DFT results

compound & symmetry & functional & distance to the convex hull [meV per atom] & E$_{coh}$ per atom [eV atom⁻¹] & DOS(E$_{F}$) [per eV per atom] & γ$_{bare}$ [mJ/(mol K²)] & density [g/cm^3] \\
\hline
Cu2Zn7 & P-31m & r²SCAN & 59 & 2.03 & 0.24 & 5.04 & 8.13 \\